Calculated properties

r²SCAN+DMFT at 600 K with a fixed double counting run on Ti5Al2C3 MAX phase finished: magnetic-ion share of the DMFT DOS at the gap edge where that share is smaller (0 if gapless or if a wide band sets the gap) = 0.00 %, electronic heat capacity coefficient by DMFT = 7.5 mJ/(mol K²)
PBEsol+DMFT at 600 K with a fixed double counting run on TiFeSb (F-43m), double counting: fixed, bands: pbesol, kelvin: 600 finished: magnetic-ion share of the DMFT DOS at the gap edge where that share is smaller (0 if gapless or if a wide band sets the gap) = 0.00 %, electronic heat capacity coefficient by DMFT = 38.7 mJ/(mol K²)
PBEsol+DMFT at 600 K with a fixed double counting run on intermetallic Ti4MoCo (P3m1), double counting: fixed, bands: pbesol, kelvin: 600 finished: magnetic-ion share of the DMFT DOS at the gap edge where that share is smaller (0 if gapless or if a wide band sets the gap) = 0.00 %, electronic heat capacity coefficient by DMFT = 29.34 mJ/(mol K²)
PBEsol+DMFT at 600 K with a fixed double counting run on intermetallic NiPdSn2 (P-3m1) finished: magnetic-ion share of the DMFT DOS at the gap edge where that share is smaller (0 if gapless or if a wide band sets the gap) = 0.00 %, electronic heat capacity coefficient by DMFT = 5.64 mJ/(mol K²)
PBEsol+DMFT at 600 K with a fixed double counting run on lutetium vanadium germanide (LuVGe) (I4/mmm), double counting: fixed, bands: pbesol, kelvin: 600 finished: magnetic-ion share of the DMFT DOS at the gap edge where that share is smaller (0 if gapless or if a wide band sets the gap) = 0.00 %, electronic heat capacity coefficient by DMFT = 19.5 mJ/(mol K²)
PBEsol+DMFT at 600 K with a fixed double counting run on yttrium iron boride (YFe2B2) (I4/mmm), double counting: fixed, bands: pbesol, kelvin: 600 finished: magnetic-ion share of the DMFT DOS at the gap edge where that share is smaller (0 if gapless or if a wide band sets the gap) = 0.00 %, electronic heat capacity coefficient by DMFT = 33.0 mJ/(mol K²)
PBEsol+DMFT at 600 K with a fixed double counting run on titanium vanadium iron antimonide (Ti3VFe4Sb4) (P-43m), double counting: fixed, bands: pbesol, kelvin: 600 finished: magnetic-ion share of the DMFT DOS at the gap edge where that share is smaller (0 if gapless or if a wide band sets the gap) = 0.00 %, electronic heat capacity coefficient by DMFT = 104 mJ/(mol K²)
r²SCAN+DMFT at 600 K with a fixed double counting run on intermetallic NbVCo (Amm2) finished: magnetic-ion share of the DMFT DOS at the gap edge where that share is smaller (0 if gapless or if a wide band sets the gap) = 0.00 %, electronic heat capacity coefficient by DMFT = 12.93 mJ/(mol K²)
r²SCAN+DMFT at 600 K with a fixed double counting run on Nd5Co7BH9 (P4/nmm), double counting: fixed, bands: r2scan, kelvin: 600 (remark: 4f levels left out) finished: magnetic-ion share of the DMFT DOS at the gap edge where that share is smaller (0 if gapless or if a wide band sets the gap) = 0.00 %, electronic heat capacity coefficient by DMFT = 163 mJ/(mol K²)
r²SCAN+DMFT at 600 K with a fixed double counting run on TiGeSi (C2/c) finished: magnetic-ion share of the DMFT DOS at the gap edge where that share is smaller (0 if gapless or if a wide band sets the gap) = 0.00 %, electronic heat capacity coefficient by DMFT = 2.64 mJ/(mol K²)
PBEsol+DMFT at 600 K with a fixed double counting run on titanium selenide (Ti3Se) (Cmcm) finished: magnetic-ion share of the DMFT DOS at the gap edge where that share is smaller (0 if gapless or if a wide band sets the gap) = 0.00 %, electronic heat capacity coefficient by DMFT = 8.8 mJ/(mol K²)
PBEsol+DMFT at 600 K with a fixed double counting run on zirconium iron germanide (ZrFe4Ge2) (Pnnm) finished: magnetic-ion share of the DMFT DOS at the gap edge where that share is smaller (0 if gapless or if a wide band sets the gap) = 0.00 %, electronic heat capacity coefficient by DMFT = 190.4 mJ/(mol K²)
PBEsol+DMFT at 600 K with a fixed double counting run on titanium niobium germanide (Ti3Nb2Ge3) (P63/mcm) finished: magnetic-ion share of the DMFT DOS at the gap edge where that share is smaller (0 if gapless or if a wide band sets the gap) = 0.00 %, electronic heat capacity coefficient by DMFT = 19.36 mJ/(mol K²)
PBEsol+DMFT at 600 K with a fixed double counting run on hafnium vanadium carbide (Hf2VC3) (Immm) finished: magnetic-ion share of the DMFT DOS at the gap edge where that share is smaller (0 if gapless or if a wide band sets the gap) = 0.00 %, electronic heat capacity coefficient by DMFT = 6.36 mJ/(mol K²)
r²SCAN+DMFT at 600 K with a fixed double counting run on titanium aluminum antimonide (Ti10Al3Sb3) (P-62m) finished: magnetic-ion share of the DMFT DOS at the gap edge where that share is smaller (0 if gapless or if a wide band sets the gap) = 0.00 %, electronic heat capacity coefficient by DMFT = 30.98 mJ/(mol K²)
r²SCAN+DMFT at 600 K with a fixed double counting run on Zr5NbC6 (C2/m) finished: magnetic-ion share of the DMFT DOS at the gap edge where that share is smaller (0 if gapless or if a wide band sets the gap) = 0.00 %, electronic heat capacity coefficient by DMFT = 5.56 mJ/(mol K²)